DFT results

HSE06 (on a learned potential's structures, which DFT didn't relax again where its forces were small, with any size correction from that potential's own relaxations, and in HSE06's lattice) predicts that MgSb2O6 (space group P4_2/mnm, No. 136) (ion: Cu, by: interstitial, directions: 1) has a lowest barrier to long-range interstitial Cu migration with the HSE06 hybrid functional of 1.07 eV.